AgMgInTe3 (C222_1) / r2SCAN+rVV10 / unit cell volume 801.4 Å³ / number of formula units Z 4
TiFe2Co2Au (Imm2) / DFT (r2SCAN) (remark: doubtful) / unit-cell volume (12 atoms) 156.7 Å³
Ti3Rh2Cu2Al (Pmm2) / PET-OMAD-S (machine-learned potential) / cell volume (Z = 1) 113.4 Å³
LiSrTiH6 (F-43m) / PET-OMat-S+D3(BJ) (machine-learned potential) / unit cell volume (Z = 4) 433.3 Å³ / volume per atom 12.04 Å³
NbCrAlC (P6_3mc) / PET-OMat-S (machine-learned potential) / volume of the unit cell (Z = 2) 104.9 Å³
Fe3TlGe2 (P6/mmm) / PET-OMat-S (machine-learned potential) (remark: not the ground state) / volume of the unit cell 94.75 Å³ / number of atoms in the cell 6
Cs2Rb2AsI (Cm) / DFT (PBEsol) / cell volume V 643.3 Å³ / number of atoms in the cell 12
GeW18S35 (P3m1) / vdW-DF3-opt2 / volume of the unit cell 961.7 Å³ / number of formula units Z 1
ZrAgPdAu (Pmmm) / MACE-MPA-0 (machine-learned potential) / unit-cell volume (Z = 1) 73.69 Å³ / volume per atom 18.42 Å³
YPd5Al2 (I4/mmm) / SevenNet-0 (machine-learned potential) / cell volume V (Z = 2) 258.6 Å³
LiAlSn2O6 (P4/mmm) / rigid-ion Morse (force field) / unit cell volume (10 atoms) 123.5 Å³
Au2InGa (Pmmn) / DFT (r2SCAN) / volume of the conventional unit cell (8 atoms) 163.4 Å³